DFT results

| crystal | symmetry | theory | remark | result |
|---|---|---|---|---|
| SnNb₂Pb₃O₉ | Cm, no. 8 | r2SCAN | - | unit cell volume (Z = 2) 456.0 Å³; volume per atom 15.20 Å³ |
| YAg2Al2 | I4/mmm | r2SCAN | - | unit cell volume (10 atoms) 200.0 Å³ |
| Ge₃Si | Cm, no. 8 | GFN1-xTB (tight binding) | - | unit cell volume (8 atoms) 189.8 Å³ |
| CoNi5 | Cmmm | PBEsol | - | unit cell volume (Z = 2) 124.7 Å³ |
| Al₃PtTi₂ | P6₃/mmc, no. 194 | EAM (force field) | doubtful: it relaxed to a cell whose proportions differ from the given one's by over 8% | unit cell volume 199.0 Å³; number of atoms in the cell 12 |
| Ir₂AlO₆ | Pbcn, no. 60 | r2SCAN | - | unit cell volume (36 atoms) 359.3 Å³ |
| GaPdMg₂Ba | P4/mmm, no. 123 | r2SCAN | - | unit cell volume (Z = 1) 128.1 Å³; volume per atom 25.61 Å³ |
| Mg₃CdSeTe₃ | Pmm2, no. 25 | LDA | - | unit cell volume 250.1 Å³; number of atoms in the cell 8; volume per atom 31.26 Å³ |
| FeMo₂Te₄ | P1̄, no. 2 | PBEsol | - | unit cell volume 329.4 Å³; number of atoms in the cell 14 |
| W₃Ni₂Cs₂O₁₂ | C2/c, no. 15 | r2SCAN+U | - | unit cell volume (76 atoms) 1351 Å³ |
| NbTaO₅ | Pmc2₁, no. 26 | MACE-MPA-0 (machine-learned potential) | - | unit cell volume (Z = 2) 246.0 Å³ |
| CuLi₄Cl₅ | P2₁/m, no. 11 | r2SCAN | - | unit cell volume 348.0 Å³; number of atoms in the cell 20 |
| Al₂Ga₅As₄Sb₃ | R3m, no. 160 | r2SCAN | - | unit cell volume (hexagonal axes) 1069 Å³; number of formula units Z 3 |
| CuAgMnSiS4 | I-4 | HSE06 | - | unit cell volume 323.5 Å³; number of formula units Z 2; volume per atom 20.22 Å³ |
| HgPbSeTe | P3m1, no. 156 | r2SCANh | - | unit cell volume 298.9 Å³; number of formula units Z 2; volume per atom 37.36 Å³ |
| PtNi₃La₂Ge₄ | P4̄m2, no. 115 | HSE06 | - | unit cell volume 174.7 Å³; number of formula units Z 1 |